La4As3O4 (space group Amm2) by r²SCAN => E_hull 0.0 meV/atom, E_coh 6.01 eV/atom, electronic DOS g(E_F) 0.07 per eV per atom, Sommerfeld constant without mass enhancement 1.9 mJ/(mol K²), mass density 5.95 g cm⁻³
Cr2AlC (space group R-3m) by PBEsol+DMFT => Sommerfeld coefficient 23.008 mJ/(mol K²) [experiment: Cr2AlC (Cr2AlC type, P63/mmc): Sommerfeld coefficient = 17.148 mJ/(mol K²) (specific heat)]
InAlTe3 (space group R3c) by PET-OMAD-S (machine-learned potential) => minimum optical phonon frequency ω_min at the Γ point (imaginary modes negative) 39.43 cm^-1, mean linear expansion coefficient α at 300 K 13.40 ppm/K, Grüneisen parameter at 300 K 1.476, heat capacity at 300 K under constant pressure 122.75 J/(mol K), third-law entropy at 298.15 K 217.40 J/(mol K)
CoAu5Sn2 (space group Pm) by PBEsol+DMFT => Sommerfeld coefficient 17.616 mJ/(mol K²)
Ba(NO3)Cl (space group Pnma) by r²SCAN => vibrational entropy at 50 K 22.2 J/(mol K), vibrational entropy at 100 K 62.4 J/(mol K), vibrational entropy at 200 K 121.8 J/(mol K), vibrational entropy at 298 K 162.0 J/(mol K), vibrational entropy at 600 K 245.4 J/(mol K), vibrational entropy at 1000 K 315.0 J/(mol K)
La4Rh7P6 (space group Im-3m) by r²SCAN => E_hull 208 meV/atom, E_coh 5.44 eV/atom, electronic DOS g(E_F) 0.50 per eV per atom, Sommerfeld constant without mass enhancement 20.1 mJ/(mol K²), mass density 8.04 g cm⁻³
AgIn2Sn (space group P-3m1) by r²SCAN => E_hull 97 meV/atom, E_coh 2.68 eV/atom, electronic DOS g(E_F) 0.43 per eV per atom, Sommerfeld constant without mass enhancement 4.08 mJ/(mol K²), mass density 7.34 g cm⁻³, formation energy with SOC 0.047 eV/atom
WSb2S (space group C2/m) by r²SCAN => E_hull 54 meV/atom, E_coh 4.29 eV/atom, electronic DOS g(E_F) 0.15 per eV per atom, Sommerfeld constant without mass enhancement 1.44 mJ/(mol K²), mass density 7.84 g cm⁻³, formation energy with SOC -0.271 eV/atom
Hf2TiNi2Pd2As4 (space group Pm) by r²SCAN => E_hull 37 meV/atom, E_coh 4.99 eV/atom, electronic DOS g(E_F) 0.18 per eV per atom, Sommerfeld constant without mass enhancement 4.5 mJ/(mol K²), mass density 9.53 g cm⁻³, formation energy with SOC -0.773 eV/atom
AlTe (space group P63/mmc) by r²SCAN+rVV10 => vibrational entropy at 50 K 11.4 J/(mol K), vibrational entropy at 100 K 27.4 J/(mol K), vibrational entropy at 200 K 52.6 J/(mol K), vibrational entropy at 298 K 70.0 J/(mol K), vibrational entropy at 600 K 103.4 J/(mol K), vibrational entropy at 1000 K 128.4 J/(mol K)
Ba5RhAu2 (space group C2/c) by r²SCAN => E_hull 28 meV/atom, E_coh 3.29 eV/atom, electronic DOS g(E_F) 0.70 per eV per atom, Sommerfeld constant without mass enhancement 13.28 mJ/(mol K²), mass density 6.24 g cm⁻³, formation energy with SOC -0.479 eV/atom
Si2BAs (space group I-42d) by r²SCAN => vibrational entropy at 50 K 2.8 J/(mol K), vibrational entropy at 100 K 14.0 J/(mol K), vibrational entropy at 200 K 42.8 J/(mol K), vibrational entropy at 298 K 69.2 J/(mol K), vibrational entropy at 600 K 128.0 J/(mol K), vibrational entropy at 1000 K 176.4 J/(mol K)
K3B6O10Cl (space group R3m) by r²SCAN => constant-volume heat capacity at 50 K 66 J/(mol K), constant-volume heat capacity at 100 K 134 J/(mol K), constant-volume heat capacity at 200 K 222 J/(mol K), constant-volume heat capacity at 298 K 288 J/(mol K), constant-volume heat capacity at 600 K 406 J/(mol K), constant-volume heat capacity at 1000 K 460 J/(mol K)
Y2MgIr4Ge3 (space group P-4m2) by r²SCAN => E_hull 52 meV/atom, E_coh 5.81 eV/atom, electronic DOS g(E_F) 0.50 per eV per atom, Sommerfeld constant without mass enhancement 11.7 mJ/(mol K²), mass density 10.99 g cm⁻³, formation energy with SOC -0.786 eV/atom
PuNi3 (space group R-3m) by r²SCAN => E_coh 4.55 eV/atom, electronic DOS g(E_F) 1.14 per eV per atom, Sommerfeld constant without mass enhancement 10.76 mJ/(mol K²), mass density 12.43 g cm⁻³, formation energy with SOC -0.287 eV/atom [experiment: density = 11.8 g/cm³ (PuNi3 type, rhombohedral, X-ray)]
Zr3NbC4 (space group R-3m) by r²SCAN, harmonic, at constant volume => harmonic heat capacity at 298 K by r2SCAN 149.6 J/(mol K)
Hf2MnCo3 (space group R-3m), -1.5% biaxial strain in the (0001) plane, other dimensions held by PBEsol+DMFT => Sommerfeld coefficient 44.616 mJ/(mol K²)
cubic perovskite CaPdH3 by r²SCAN => E_hull 0.0 meV/atom, E_coh 3.21 eV/atom, electronic DOS g(E_F) 0.12 per eV per atom, Sommerfeld constant without mass enhancement 1.45 mJ/(mol K²), mass density 4.90 g cm⁻³
Ag12GaAl3 (space group P4/mmm) by r²SCAN => E_hull 49 meV/atom, E_coh 3.01 eV/atom, electronic DOS g(E_F) 0.28 per eV per atom, Sommerfeld constant without mass enhancement 10.7 mJ/(mol K²), mass density 8.97 g cm⁻³
MnRh4Ir (space group Cmmm) by r²SCAN => E_hull 14 meV/atom, E_coh 5.51 eV/atom, electronic DOS g(E_F) 0.95 per eV per atom, Sommerfeld constant without mass enhancement 13.44 mJ/(mol K²), mass density 13.27 g cm⁻³, formation energy with SOC -0.160 eV/atom
MnO2 (space group Fd-3m) by r²SCAN+U => vibrational entropy at 50 K 1.2 J/(mol K), vibrational entropy at 100 K 6.3 J/(mol K), vibrational entropy at 200 K 21.6 J/(mol K), vibrational entropy at 298 K 39.0 J/(mol K), vibrational entropy at 600 K 81.3 J/(mol K), vibrational entropy at 1000 K 117.0 J/(mol K) [experiment: MnO2 (pyrolusite, P42/mnm): standard entropy = 53.05 J/(mol K) (298 K)]
Sr3NF3 (space group Pm-3m) by r²SCAN => minimum optical phonon frequency ω_min at the Γ point (imaginary modes negative) 90.12 cm^-1, mean linear expansion coefficient α at 300 K 13.61 ppm/K, Grüneisen parameter at 300 K 1.369, heat capacity at 300 K under constant pressure 162.75 J/(mol K), third-law entropy at 298.15 K 215.53 J/(mol K)
Cs3Ag2CdBr9 (space group P-3m1) by r²SCAN+rVV10 => E_hull 22 meV/atom, E_coh 2.77 eV/atom, electronic DOS g(E_F) 0.22 per eV per atom, Sommerfeld constant without mass enhancement 8.0 mJ/(mol K²), mass density 5.05 g cm⁻³
ZnSnSb2 (space group P-4m2) by r²SCAN+rVV10 => E_hull 0.0 meV/atom, E_coh 2.76 eV/atom, electronic DOS g(E_F) 0.02 per eV per atom, Sommerfeld constant without mass enhancement 0.20 mJ/(mol K²), mass density 5.72 g cm⁻³, formation energy with SOC -0.079 eV/atom [experiment: ZnSnSb2 (phase not stated): density = 5.67 g/cm³ (298 K, X-ray)]
LaCe3Se4 (space group Cmmm) by r²SCAN+rVV10 => E_hull 1 meV/atom, E_coh 5.68 eV/atom, electronic DOS g(E_F) 0.85 per eV per atom, Sommerfeld constant without mass enhancement 16.08 mJ/(mol K²), mass density 6.63 g cm⁻³
Mn2AlInN (space group P4/mmm), lattice fixed to that of Mn2FeInN by PBEsol+DMFT => Sommerfeld coefficient 50.80 mJ/(mol K²)
Ca2NbWN5 (space group Cmc21) by r²SCAN => vibrational entropy at 50 K 12.6 J/(mol K), vibrational entropy at 100 K 45.0 J/(mol K), vibrational entropy at 200 K 116.1 J/(mol K), vibrational entropy at 298 K 176.4 J/(mol K), vibrational entropy at 600 K 309.6 J/(mol K), vibrational entropy at 1000 K 417.6 J/(mol K)
(11-20) NiSiP2 surface (space group P3m1), slab thickness = 6.9 Å by PBEsol+DMFT => Sommerfeld coefficient 6.616 mJ/(mol K²)
Mg3BiSb (space group P21/m) by r²SCAN+rVV10 => vibrational entropy at 50 K 31.0 J/(mol K), vibrational entropy at 100 K 74.5 J/(mol K), vibrational entropy at 200 K 142.5 J/(mol K), vibrational entropy at 298 K 188.5 J/(mol K), vibrational entropy at 600 K 273.0 J/(mol K), vibrational entropy at 1000 K 336.0 J/(mol K)
YAuGa (space group Pnma) by r²SCAN => E_hull 11 meV/atom, E_coh 4.37 eV/atom, electronic DOS g(E_F) 0.39 per eV per atom, Sommerfeld constant without mass enhancement 2.73 mJ/(mol K²), mass density 9.58 g cm⁻³, formation energy with SOC -0.940 eV/atom
rock-salt ZnO (space group Fm-3m) by r²SCAN => vibrational entropy at 50 K 2.2 J/(mol K), vibrational entropy at 100 K 11.2 J/(mol K), vibrational entropy at 200 K 31.0 J/(mol K), vibrational entropy at 298 K 46.8 J/(mol K), vibrational entropy at 600 K 78.8 J/(mol K), vibrational entropy at 1000 K 103.6 J/(mol K) [experiment: ZnO (zincite, P63mc): standard entropy = 43.64 J/(mol K) (298 K)]
LaCo2As2 (space group I4/mmm) by r²SCAN => vibrational entropy at 50 K 16.0 J/(mol K), vibrational entropy at 100 K 55.5 J/(mol K), vibrational entropy at 200 K 122.0 J/(mol K), vibrational entropy at 298 K 167.5 J/(mol K), vibrational entropy at 600 K 252.0 J/(mol K), vibrational entropy at 1000 K 315.0 J/(mol K)